Simulation summary

formula; symmetry; functional; remark; result
orthorhombic SrSn4Se2S3; Imm2, no. 44; PBEsol; -; highest phonon frequency at q = 0 for the cell used in the calculation 223.5 cm-1
triclinic Co4Sb3AsS4; P1, no. 1; r2SCAN; -; "highest phonon frequency at q = 0 for the cell used in the calculation 384.2 cm-1; ΔH_mix relative to CoAsS (Pca21) and CoSbS (Pca21) 18.34 meV/atom"
trigonal BaMg2N2; P-3m1, no. 164; r2SCAN; -; highest phonon frequency at q = 0 for the cell used in the calculation 505.4 cm-1
monoclinic HgTeS2; C2/m, no. 12; LDA; doubtful: it relaxed to a cell whose proportions differ from the given one's by over 8%; highest phonon frequency at q = 0 for the cell used in the calculation 340.1 cm-1
rhombohedral ordered Cs0.5RbNa1.5As; R-3m, no. 166; r2SCAN; -; highest phonon frequency at q = 0 for the cell used in the calculation 275.9 cm-1
MgZnGe2As4; I-4; HSE06; -; "highest phonon frequency at q = 0 for the cell used in the calculation 307.9 cm-1; ΔH_mix relative to MgGeAs2 (I-42d) and ZnGeAs2 (I-42d) 9.949 meV/atom"
tetragonal AcSeBr; P4/nmm, no. 129; PBEsol; -; highest phonon frequency at q = 0 for the cell used in the calculation 178.3 cm-1
monoclinic InBr2Cl; C2, no. 5; SevenNet-l3i5+D3(BJ) (machine-learned potential); -; "highest phonon frequency at q = 0 for the cell used in the calculation 231.7 cm-1; ΔH_mix relative to InCl3 (C2/m) and InBr3 (C2/m) 2.080 meV/atom"
trigonal Fe2PdAl3; P-3m1, no. 164; HSE06; doubtful: a missing or small moment may come from starting with too little spin, or none; highest phonon frequency at q = 0 for the cell used in the calculation 375.1 cm-1
tetragonal Rb2AgHoF6; P4/mcc, no. 124; SevenNet-0 (machine-learned potential); -; "highest phonon frequency at q = 0 for the cell used in the calculation 505.4 cm-1; ΔE vs. I4/m order 18.64 meV/atom"
tetragonal NaHSe (sodium hydrogen selenide); P4mm, no. 99; PET-OMAD-S+D3(BJ) (machine-learned potential); -; "highest phonon frequency at q = 0 for the cell used in the calculation 2278 cm-1; total energy with respect to the P4/nmm structure 64.75 meV/atom"
ZnTe (zinc telluride); -; r2SCAN; -; highest phonon frequency at q = 0 for the cell used in the calculation 176.1 cm-1